Simulation summary

compound & space group & system & theory & result \\
\hline
Sr3InP3 & Pnma & (100) surface, ending in P over Sr, from the bulk band edges & r²SCAN+rVV10 & surface ionization potential (IP) 3.22 eV \\
SiHF3 & Cmc21 & at 3 GPa & rVV10 & cell volume per atom 11.6 Å3/atom \\
NiPt & R-3m & (11-20) in-plane biaxial strain of +1% & GAM & lowest zone-center optical phonon frequency (negative if imaginary) 125.4 cm-1 \\
tetragonal TiBaO$_3$ & P4mm & 2p core orbital of titanium, reference: titanium, in space group 194 & r²SCAN & core-level binding energy referenced to the VBM 455.52 eV; core-level binding energy shift 1.72 eV; initial-state component of the XPS chemical shift 0.00 eV; screening contribution to the core-level shift 1.72 eV \\